## 3R-WSe2 (space group R3m), N on Se's site, site 3a at 0 0 0.25, in the growth that favours it most
r2SCAN+rVV10 with HSE06 band edges results
charge-state 0 formation energy (E<sub>F</sub> at the VB maximum): 1.50 eV
charge-state -1 formation energy (E<sub>F</sub> at the VB maximum): 1.67 eV